DFT results

Within r2SCAN+rVV10 with HSE06 band edges, Aea2 Si2CN4(100) on F-43m InSb(100) is found to have a ΔEv (Si2CN4 relative to InSb) of -1.97 eV and a ΔEc (Si2CN4 relative to InSb) of 3.71 eV.
Within r2SCAN+rVV10 with HSE06 band edges, the I4/mcm TlInSe2(100)/F-43m InP(111)B interface is found to have a ΔEv (TlInSe2 relative to InP) of -0.0239 eV and a ΔEc (TlInSe2 relative to InP) of -0.457 eV.
Fm-3m PbSe(100) on P-4m2 InGaP2(100) [zincblende (110)] was studied in r2SCAN+rVV10 with HSE06 band edges, where its ΔEv (PbSe relative to InGaP2) equals 0.352 eV.
the F-43m SiC(100)/P42/ncm AuI(001) interface was studied in r2SCAN+rVV10 with HSE06 band edges, where its ΔEv (SiC relative to AuI) equals -1.42 eV and its ΔEc (SiC relative to AuI) equals -1.30 eV.
Within r2SCAN+rVV10 with HSE06 band edges, the P-4m2 HgCdTe2(100) [zincblende (110)]/P42/nmc Zn3P2(100) interface is found to have a ΔEv (HgCdTe2 relative to Zn3P2) of -0.33 eV and a ΔEc (HgCdTe2 relative to Zn3P2) of -1.07 eV.
Within r2SCAN+rVV10 with HSE06 band edges, the Fm-3m GeTe(100)/P4mm PbTiO3(210) interface is found to have a ΔEv (GeTe relative to PbTiO3) of 2.54 eV and a ΔEc (GeTe relative to PbTiO3) of -0.0385 eV.
Within HSE06, I-42d MgSiAs2(001) on I-42d CdSnP2(100) (remark: not checked against measurements) is found to have a ΔEv (MgSiAs2 relative to CdSnP2) of 0.05 eV and a ΔEc (MgSiAs2 relative to CdSnP2) of 0.60 eV.
the R-3m NaScO2(10-14)/P42/mnm SnO2(100) interface, lattice match 2 was studied in r2SCAN+rVV10 with HSE06 band edges, where its ΔEv (NaScO2 relative to SnO2) equals 1.16 eV and its ΔEc (NaScO2 relative to SnO2) equals 4.10 eV.
the Pa-3 SrN2O6(100)/F-43m AlAs(100) interface was studied in r2SCAN+rVV10 with HSE06 band edges, where its ΔEv (SrN2O6 relative to AlAs) equals -4.40 eV and its ΔEc (SrN2O6 relative to AlAs) equals -0.597 eV.
the F-43m GaSb(100)/F-43m CuI(100) interface, lattice match 2 was studied in r2SCAN+rVV10 with HSE06 band edges (remark: not checked against measurements), where its ΔEv (GaSb relative to CuI) equals 0.48 eV and its ΔEc (GaSb relative to CuI) equals -1.46 eV.
the P-3m1 CaMg2Bi2(0001)/F-43m InP(111)A interface, lattice match 3 was studied in r2SCAN+rVV10 with HSE06 band edges, where its ΔEv (CaMg2Bi2 relative to InP) equals 0.946 eV and its ΔEc (CaMg2Bi2 relative to InP) equals 0.134 eV.
the P63mc ZnO(10-10)/Pnma BaCO3(001) interface was studied in r2SCAN+rVV10 with HSE06 band edges, where its ΔEv (ZnO relative to BaCO3) equals 1.60 eV and its ΔEc (ZnO relative to BaCO3) equals -2.15 eV.
Within r2SCAN+rVV10 with dielectric-dependent hybrid r2SCAN band edges, the F-43m AlAs(110)/P-4m2 Ga2AsP(100) [zincblende (110)] interface, lattice match 3 (remark: this method missed its lab check) is found to have a ΔEv (AlAs relative to Ga2AsP) of -0.42 eV and a ΔEc (AlAs relative to Ga2AsP) of -0.03 eV.
Within r2SCAN+rVV10 with HSE06 band edges, the P42/m La2Pd2O5(110)/P63/mmc MoS2(0001) interface, lattice match 2 is found to have a ΔEv (La2Pd2O5 relative to MoS2) of -0.237 eV and a ΔEc (La2Pd2O5 relative to MoS2) of 1.18 eV.
the I41/amd LuVO4(110)/Pnma CaSc2O4(001) interface was studied in r2SCAN+rVV10 with HSE06 band edges, where its ΔEv (LuVO4 relative to CaSc2O4) equals -0.60 eV and its ΔEc (LuVO4 relative to CaSc2O4) equals -1.37 eV.
Within r2SCAN+rVV10 with HSE06 band edges, the P31c Si3N4(10-10)/P21/m Bi2In4S9(100) interface, lattice match 2 is found to have a ΔEv (Si3N4 relative to Bi2In4S9) of 1.18 eV and a ΔEc (Si3N4 relative to Bi2In4S9) of 5.02 eV.
the P213 RuSi(100)/Pnma PbBr2(100) interface was studied in r2SCAN+rVV10 with HSE06 band edges, where its ΔEv (RuSi relative to PbBr2) equals 2.60 eV.
R-3m NaN3(01-12) on I41/amd HfSiO4(101) was studied in r2SCAN+rVV10 with HSE06 band edges, where its ΔEv (NaN3 relative to HfSiO4) equals 1.53 eV and its ΔEc (NaN3 relative to HfSiO4) equals -0.53 eV.
Within r2SCAN+rVV10 with HSE06 band edges, the P3121 AlAsO4(0001)/R-3c Al2O3(0001) interface, lattice match 2 is found to have a ΔEv (AlAsO4 relative to Al2O3) of -1.16 eV and a ΔEc (AlAsO4 relative to Al2O3) of -3.12 eV.
Within r2SCAN+rVV10 with HSE06 band edges, the Cmc21 Bi2GeO5(100)/Pnma CaMnO3(010) interface is found to have a ΔEv (Bi2GeO5 relative to CaMnO3) of 0.38 eV.
the I41/amd HfSiO4(110)/Fdd2 Ba3P4(100) interface was studied in r2SCAN+rVV10 with HSE06 band edges, where its ΔEv (HfSiO4 relative to Ba3P4) equals -4.32 eV and its ΔEc (HfSiO4 relative to Ba3P4) equals 1.90 eV.
the P63/mmc BN(0001)/F-43m InP(110) interface was studied in r2SCAN+rVV10 with HSE06 band edges, where its ΔEv (BN relative to InP) equals -1.07 eV and its ΔEc (BN relative to InP) equals 3.06 eV.
Within r2SCAN+rVV10 with HSE06 band edges, the P21/c SrNb2O6(101)/P63/mmc WSe2(0001) interface is found to have a ΔEv (SrNb2O6 relative to WSe2) of -2.99 eV and a ΔEc (SrNb2O6 relative to WSe2) of 0.103 eV.
Within r2SCAN+rVV10 with HSE06 band edges, the P3121 Se(10-10)/Fm-3m ZrO2(110) interface is found to have a ΔEv (Se relative to ZrO2) of 1.60 eV and a ΔEc (Se relative to ZrO2) of -1.82 eV.
Within r2SCAN+rVV10 with HSE06 band edges, the Fm-3m NiO(100)/Fd-3m MgAl2O4(100) interface is found to have a ΔEv (NiO relative to MgAl2O4) of 2.49 eV and a ΔEc (NiO relative to MgAl2O4) of -0.153 eV.
Within r2SCAN+rVV10 with HSE06 band edges, the P-4m2 AlGaAs2(112) [zincblende (110)]/I41/amd TiO2(112) interface is found to have a ΔEv (AlGaAs2 relative to TiO2) of 3.27 eV and a ΔEc (AlGaAs2 relative to TiO2) of 1.43 eV.
Within r2SCAN+rVV10 with HSE06 band edges, the P42/mnm ZnSb2O6(100)/P41212 TeO2(101) interface is found to have a ΔEv (ZnSb2O6 relative to TeO2) of -1.82 eV and a ΔEc (ZnSb2O6 relative to TeO2) of -3.14 eV.
the R-3m RbSmO2(0001)/P-3m1 La2O3(0001) interface, lattice match 2 was studied in r2SCAN+rVV10 with HSE06 band edges (remark: 4f levels left out), where its ΔEv (RbSmO2 relative to La2O3) equals 3.78 eV and its ΔEc (RbSmO2 relative to La2O3) equals 3.39 eV.
Within r2SCAN+rVV10 with HSE06 band edges, the P42/mnm TiO2(100)/P42/ncm AuBr(001) interface is found to have a ΔEv (TiO2 relative to AuBr) of -2.42 eV and a ΔEc (TiO2 relative to AuBr) of -1.55 eV.
Within r2SCAN+rVV10, the I-42d MgGeP2(100)/I-42d ZnSiAs2(100) interface, lattice match 3 (remark: not checked against measurements) is found to have a ΔEv (MgGeP2 relative to ZnSiAs2) of -0.63 eV and a ΔEc (MgGeP2 relative to ZnSiAs2) of -0.28 eV.
Within r2SCAN+rVV10 with HSE06 band edges, the P4/nmm WO3(001)/P21/m HfSe3(001) interface is found to have a ΔEv (WO3 relative to HfSe3) of -2.37 eV and a ΔEc (WO3 relative to HfSe3) of -1.54 eV.
Within r2SCAN+rVV10 with HSE06 band edges, R-3m RbErO2(10-14) on Cmcm Gd3NbO7(100) (remark: 4f levels left out) is found to have a ΔEv (RbErO2 relative to Gd3NbO7) of 1.11 eV and a ΔEc (RbErO2 relative to Gd3NbO7) of 1.94 eV.